First-principles data

formula	symmetry	case	method	maximum power factor divided by relaxation time at 300 K [×10¹⁰ W/(m K² s)]	maximum power factor divided by relaxation time at 600 K [×10¹⁰ W/(m K² s)]	maximum power factor divided by relaxation time at 900 K [×10¹⁰ W/(m K² s)]
AgF₁₀PXe₂	I4/mcm	electrons in the conduction band	r2SCAN + SOC	8.7	21	29
HfO₃Sr	R3̄c	hole-type charge carriers	r2SCAN + SOC	35	59	70